Computed values

Y21Se12Cl2 (P-1), middle pair
functional: HSE06
DOS near EF (about ±0.4 eV): 0.570 states/eV per atom

RuNi4Si10 (R-3m)
functional: r2SCAN
DOS near EF (about ±0.4 eV): 0.240 states/eV per atom